Computed values

amorphous O-Y (40 at.% Y, balance O), tungsten on the yttrium site / HSE06 (remark: this method missed its lab check; a learned potential made the glass) / site-to-site standard deviation of the vertical transition level (+3 → +2) relative to the valence band maximum: 0.31 eV / site-to-site standard deviation of the vertical transition level (+2 → +3) relative to the valence band maximum: 0.21 eV / site-to-site standard deviation of the vertical transition level (+2 → +1) relative to the valence band maximum: 0.26 eV / site-to-site standard deviation of the vertical transition level (+1 → +2) relative to the valence band maximum: 0.30 eV / site-to-site standard deviation of the vertical transition level (0 → +1) relative to the valence band maximum: 0.20 eV / site-to-site standard deviation of the vertical transition level (0 → -1) relative to the valence band maximum: 0.30 eV
Zn4Be3Si3O12S [P-43n] / r2SCAN / electron polaron coupling constant α: 1.62 / electron polaron binding energy Ep: 121 meV / electron effective mass including polaronic renormalisation: 0.60 m0 / average ħω_LO: 73 meV
GaAl2 [Fddd] / r2SCAN / lightness in the CIE L*a*b* color space: 97 / CIELAB a*: 0.00 / CIELAB yellow-blue coordinate b*: 0.00 / C*: 0.00
Mn2Pd6Sb [C2/m] / r2SCAN / elastic stiffness C46: -6.2 GPa